First-principles data

* Ba2Ta2O7 in Imma, orthorhombic: PET-MAD-S 1.6 (machine-learned potential) volume of the unit cell (Z = 4) 652.3 Å³
* Ir3Ge in Fm-3m, cubic: LDA cell volume 227.1 Å³, number of formula units Z 4, volume per atom 14.20 Å³
* Sc2GaBi3 in P-6m2, hexagonal: PET-OMat-S (machine-learned potential) conventional cell volume (Z = 1) 173.5 Å³
* Li3CuCl4 in R3m, rhombohedral: HSE06 conventional cell volume (hexagonal axes, 24 atoms) 490.4 Å³
* Ir3PtSi4 in P4/mmm, tetragonal: PET-OMAD-S (machine-learned potential) unit cell volume (Z = 1) 106.7 Å³
* CsCd4Sb3 in P4/mmm, tetragonal: r²SCAN+rVV10 cell volume V 253.8 Å³, number of formula units Z 1
* SrMgSnSe4 in Fdd2, orthorhombic: HSE06 conventional cell volume 6559 Å³, number of atoms in the cell 224
* Al2Si3C2 in Imma: r²SCAN conventional cell volume 381.9 Å³, number of formula units Z 4, volume per atom 13.64 Å³
* FeF4 in C2/c, monoclinic: r²SCAN+U unit cell volume (40 atoms) 500.0 Å³
* Cs3LiPb4 in Cmcm, orthorhombic: PBE unit-cell volume (32 atoms) 1423 Å³
* SiO2 in P6_222, hexagonal: PBE unit cell volume (9 atoms) 126.1 Å³, volume per atom 14.01 Å³
* RbMgSbBr6 in P312, trigonal: r²SCAN-L unit-cell volume (9 atoms) 326.3 Å³
* Li6Ti2O7 in P-1, triclinic: r²SCAN volume of the conventional unit cell 137.6 Å³, number of formula units Z 1
* CoRuP2 in Pmc2_1, orthorhombic: r²SCAN unit-cell volume (8 atoms) 99.84 Å³, volume per atom 12.48 Å³
* Ba2ZnN2 in I4/mmm, tetragonal: r²SCAN cell volume 225.0 Å³, number of formula units Z 2
* RbLaO2 in R-3m, rhombohedral: PBEsol volume of the conventional unit cell (hexagonal axes, 12 atoms) 231.5 Å³, volume per atom 19.29 Å³
* Y2ZnCu in Fm-3m, cubic: PBE cell volume V (16 atoms) 351.1 Å³
* Cu2ZnSnSe2Te2 in C2, monoclinic: PET-MAD-S 1.6 (machine-learned potential) volume of the conventional unit cell (Z = 2) 413.6 Å³
* Ta2NbMn8Al in P3m1, trigonal: PBE cell volume (Z = 1) 154.6 Å³
* CH4N2S in P2_12_12, orthorhombic: rVV10 unit cell volume 170.5 Å³, number of formula units Z 2
* Ag2InGaO4 in P-3m1: r²SCAN cell volume V 106.6 Å³, number of formula units Z 1, volume per atom 13.33 Å³
* antifluorite Li2Se in Fm-3m, cubic: r²SCAN conventional cell volume (12 atoms) 216.8 Å³
* NiAgGa4 in P4/mmm: PET-OMat-S (machine-learned potential) cell volume V (Z = 1) 106.0 Å³, volume per atom 17.67 Å³
* HfSnTe4 in I-4, tetragonal: LDA volume of the conventional unit cell 414.4 Å³, number of atoms in the cell 12
* Ba3Sc4O9 in R-3, rhombohedral: HSE06 unit cell volume (hexagonal axes, Z = 3) 688.3 Å³
* D019 Ti3Sn in P6_3/mmc, hexagonal: TPSS cell volume V 140.9 Å³, number of formula units Z 2
* Rh2InSi in P4/mmm: r²SCAN+rVV10 unit-cell volume 57.84 Å³, number of atoms in the cell 4, volume per atom 14.46 Å³
* C15H17N3O2S in P-1: r²SCAN+rVV10 cell volume 693.1 Å³, number of atoms in the cell 76
* ZrSc5VTe2 in Amm2: r²SCAN volume of the unit cell 408.2 Å³, number of atoms in the cell 18
* NiAs-type MgSe in P6_3/mmc, hexagonal: r²SCAN cell volume 82.20 Å³, number of atoms in the cell 4, volume per atom 20.55 Å³
* VMoSe4 in Cm, monoclinic: rVV10 unit-cell volume 249.6 Å³, number of atoms in the cell 12
* FeNb2O6 in P2_1/c, monoclinic: r²SCAN+U unit cell volume 444.6 Å³, number of formula units Z 4